Simulation summary

Calculations on Fe6Sn23 (space group Fm-3m) with r2SCAN yield an E above hull of 239 meV atom⁻¹, an atomization energy per atom of 3.31 eV atom⁻¹, a DOS at the Fermi level of 0.55 per eV per atom, a γ_band of 37.7 mJ/(mol K²), a mass per unit volume of 7.62 g cm⁻³ and a formation enthalpy with spin-orbit coupling of 0.243 eV atom⁻¹.
Calculations on PdRh5V3 (space group P6_3/mcm) with r2SCAN yield an E above hull of 61 meV atom⁻¹, an atomization energy per atom of 5.39 eV atom⁻¹, a DOS at the Fermi level of 0.84 per eV per atom, a γ_band of 17.91 mJ/(mol K²) and a mass per unit volume of 10.37 g cm⁻³.
Calculations on NiY3 (space group Pnma) with r2SCAN yield an E above hull of 0.0 meV atom⁻¹, an atomization energy per atom of 4.46 eV atom⁻¹, a DOS at the Fermi level of 0.94 per eV per atom, a γ_band of 8.84 mJ/(mol K²) and a mass per unit volume of 5.07 g cm⁻³.
Calculations on As3Co3NiS5 (space group R3) with r2SCAN yield an E above hull of 52 meV atom⁻¹, an atomization energy per atom of 3.93 eV atom⁻¹, a DOS at the Fermi level of 0.26 per eV per atom, a γ_band of 7.4 mJ/(mol K²) and a mass per unit volume of 5.90 g cm⁻³.
With r2SCAN, we obtain for CuLa8Si2 (space group C2/m) an E above hull of 45 meV atom⁻¹, an atomization energy per atom of 4.38 eV atom⁻¹, a DOS at the Fermi level of 0.95 per eV per atom, a γ_band of 24.6 mJ/(mol K²) and a mass per unit volume of 6.20 g cm⁻³.
With r2SCAN, we obtain for Mg17RhAl11 (space group Cm) an E above hull of 20 meV atom⁻¹, an atomization energy per atom of 2.64 eV atom⁻¹, a DOS at the Fermi level of 0.33 per eV per atom, a γ_band of 22.3 mJ/(mol K²) and a mass per unit volume of 2.41 g cm⁻³.
Calculations on La6RuIr2Cl3 (space group C2/m) with r2SCAN+rVV10 yield an E above hull of 0.0 meV atom⁻¹, an atomization energy per atom of 5.68 eV atom⁻¹, a DOS at the Fermi level of 0.36 per eV per atom, a γ_band of 10.2 mJ/(mol K²), a mass per unit volume of 7.12 g cm⁻³ and a formation enthalpy with spin-orbit coupling of -1.394 eV atom⁻¹.
Calculations on CoMg3Rh2Sn3 (space group P-62m) with r2SCAN yield an E above hull of 72 meV atom⁻¹, an atomization energy per atom of 3.71 eV atom⁻¹, a DOS at the Fermi level of 0.42 per eV per atom, a γ_band of 9.00 mJ/(mol K²), a mass per unit volume of 7.33 g cm⁻³ and a formation enthalpy with spin-orbit coupling of -0.317 eV atom⁻¹.
With r2SCAN, we obtain for B4Rh4Sc (space group P4_2/nmc) an E above hull of 40 meV atom⁻¹, an atomization energy per atom of 6.20 eV atom⁻¹, a DOS at the Fermi level of 0.48 per eV per atom, a γ_band of 10.08 mJ/(mol K²) and a mass per unit volume of 8.21 g cm⁻³.
Calculations on Sn3AsTe2 (space group C2/c) with r2SCAN+rVV10 yield an E above hull of 43 meV atom⁻¹, an atomization energy per atom of 3.26 eV atom⁻¹, a DOS at the Fermi level of 0.47 per eV per atom, a γ_band of 6.60 mJ/(mol K²), a mass per unit volume of 6.63 g cm⁻³ and a formation enthalpy with spin-orbit coupling of -0.169 eV atom⁻¹.
With r2SCAN+rVV10, we obtain for Hg3ZnTe4 (space group I-42m) an E above hull of 4 meV atom⁻¹, an atomization energy per atom of 1.99 eV atom⁻¹, a DOS at the Fermi level of 0.001 per eV per atom, a γ_band of 0.024 mJ/(mol K²), a mass per unit volume of 7.43 g cm⁻³ and a formation enthalpy with spin-orbit coupling of -0.262 eV atom⁻¹.
With r2SCAN, we obtain for C8Cl5Pr8 (space group P2_1/c) an E above hull of 0.0 meV atom⁻¹, a DOS at the Fermi level of 0.25 per eV per atom, a γ_band of 12.4 mJ/(mol K²) and a mass per unit volume of 5.34 g cm⁻³.
Calculations on Mo5Ta2 (space group R-3m) with r2SCAN yield an E above hull of 6 meV atom⁻¹, an atomization energy per atom of 6.45 eV atom⁻¹, a DOS at the Fermi level of 0.44 per eV per atom, a γ_band of 7.35 mJ/(mol K²), a mass per unit volume of 12.32 g cm⁻³ and a formation enthalpy with spin-orbit coupling of -0.157 eV atom⁻¹.
Calculations on CaRh3Sc2 (space group P4/mmm) with r2SCAN yield an E above hull of 3 meV atom⁻¹, an atomization energy per atom of 5.26 eV atom⁻¹, a DOS at the Fermi level of 0.32 per eV per atom, a γ_band of 4.50 mJ/(mol K²) and a mass per unit volume of 6.92 g cm⁻³.
With r2SCAN, we obtain for Al3Cu2Y2 (space group C2/m) an E above hull of 39 meV atom⁻¹, an atomization energy per atom of 4.29 eV atom⁻¹, a DOS at the Fermi level of 0.41 per eV per atom, a γ_band of 6.79 mJ/(mol K²) and a mass per unit volume of 4.92 g cm⁻³.
With r2SCAN, we obtain for Sc3Mo (space group Pnma) an E above hull of 122 meV atom⁻¹, an atomization energy per atom of 4.31 eV atom⁻¹, a DOS at the Fermi level of 0.68 per eV per atom, a γ_band of 6.36 mJ/(mol K²) and a mass per unit volume of 4.33 g cm⁻³.